Simulation summary

* CoTiV₄O₁₂ (space group C2): r²SCAN+U (remark: without LO-TO splitting) ω_max(Γ) 931 1/cm
* Pd4Zn2CdSn (space group P4/mmm): PBEsol (remark: without LO-TO splitting) ω_max(Γ) 198 1/cm
* SrAl₂SnSi (space group I4mm): HSE06 (remark: doubtful: it relaxed to a cell whose proportions differ from the given one's by over 8%; without LO-TO splitting) ω_max(Γ) 337 1/cm
* Ba₅Sb₂OSe (space group P4/mmm): PBEsol (remark: without LO-TO splitting) ω_max(Γ) 231 1/cm
* TaSe₂ (space group R3̄m), ε = -2.25% along [112̄0], all other strain components zero: rVV10 (remark: without LO-TO splitting) ω_max(Γ) 256 1/cm
* CaZnCoF₆ (space group P3̄1c): r²SCAN+U (remark: without LO-TO splitting) ω_max(Γ) 487 1/cm
* ordered Cd₂Sn₀.₅Ge₀.₅O₄ (space group C2/m), under biaxial strain of +1.5% in the (010) plane, other dimensions fixed: MACE-MPA-0 (machine-learned potential) (remark: without LO-TO splitting) ω_max(Γ) 573 1/cm
* Be₃Hg₃S₄Se₂ (space group P3m1): r²SCAN (remark: without LO-TO splitting) ω_max(Γ) 630 1/cm
* PtN₂O₂ (space group R3̄m), 2 GPa: rev-vdW-DF2 (remark: without LO-TO splitting) ω_max(Γ) 2341 1/cm
* NiZnSi (space group Imma): PET-OMat-S (machine-learned potential) (remark: without LO-TO splitting) ω_max(Γ) 348 1/cm
* V2MoCoIr2Si3 (space group Amm2): MACE-MPA-0 (machine-learned potential) (remark: without LO-TO splitting) ω_max(Γ) 431 1/cm
* SrAgSCl (space group P4/nmm): PBEsol (remark: without LO-TO splitting) ω_max(Γ) 269 1/cm